DFT results

Heusler YCu2In (Fm-3m) / DFT-r2SCAN / energy of formation: -0.36 eV per atom
Ba4Sb4I3 (I4/mmm) / optB86b-vdW / energy of formation: -1.23 eV per atom
LiBeF3 (R-3) / r2SCAN+rVV10 / energy of formation: -3.35 eV per atom [expt.: LiBeF3 (phase not stated): formation enthalpy -394.8 kcal/mol, or -3.424 eV/atom (298 K)]
CsNaPb2Se3 (P-1) / r2SCAN+rVV10 / energy of formation: -0.93 eV per atom
RbNi(CN)2Cl (I4/mmm) / DFT-r2SCAN / energy of formation: -0.46 eV per atom
glaserite-type K3NaCr2O8 / DFT-r2SCAN / energy of formation: -2.14 eV per atom
Cs3RuO5 (Ibam) / DFT-r2SCAN / energy of formation: -1.36 eV per atom
Rb2MnBr4 (P4/mmm) / r2SCAN+U / energy of formation: -1.61 eV per atom